Simulation summary

PET-OMAD-S (machine-learned potential) gives trigonal NbLiO$_3$ (at p = 4 GPa) an elastic constant C44 of 67.74 GPa, a Poisson's ratio (Hill average) of 0.264, a longitudinal speed of sound in a polycrystal of 6.816 km/s, a transverse speed of sound in a polycrystal of 3.859 km/s and an elastic Debye temperature of 589.7 K. Experimentally, NbLiO3 (R3c) at ambient pressure has a longitudinal speed of sound of 6.57 km/s (acoustic velocity for backward Brillouin scattering), a transverse speed of sound of 3600 m/s (single crystal, quasi-shear wave, about 5 deg from Z axis in Y-Z plane) and a Debye temperature of 583 K (4 to 10 K, calorimetric, niobium-rich crystal, heat capacity). Experimentally, NbLiO3 (trigonal, R3c) at ambient pressure has a C44 of 60.1 GPa (single crystal, 293 K, ultrasonic) and a Poisson's ratio of 0.258 (single crystal, 293 K, Hill average of single-crystal constants, adiabatic, resonance).

r2SCAN gives Al$_5$RhY$_3$ [P$\bar{6}$2m, hexagonal] a volume of 20.5 Å³ per atom.

r2SCAN predicts that FeMn$_3$Th$_2$ [C2, monoclinic] has a density of 9.67 g/cm³, a cohesive energy of 4.32 eV/atom and a states at Fermi level of 1.09 per eV per atom.

r2SCAN+rVV10 predicts that Eu2(SO4)F2 [C2/c] has a density of 5.97 g/cm³ and a cohesive energy of 5.33 eV/atom.